{"formula": "C10H14N8O4S2", "sg": "P21/c", "case": "F on O's site, site 4e at 0.41 0.54 0.65, in equilibrium with the phases into which the crystal would decompose", "xc": "r²SCAN+rVV10 with HSE06 band edges", "formation energy with the Fermi level at midgap [eV]": 2.18}
{"formula": "WTeSe on PdS2", "xc": "HSE06 with r²SCAN's spin-orbit shift", "calculated bandgap of PdS2 [eV]": 2.214, "calculated bandgap of WTeSe [eV]": 1.493}